Compound	Space group	Case	Theory	Result
Pm-3m NiAl(110) on P213 ZrOS(110)	-	-	r2SCAN+rVV10	shortest distance across 1.90 Å; interface dipole 0.40 eV
GaS2 (gallium sulfide)	P-1	(11-1) surface plane, S termination above Ga, from the bulk band edges	r2SCAN+rVV10	surface ionization energy 6.21 eV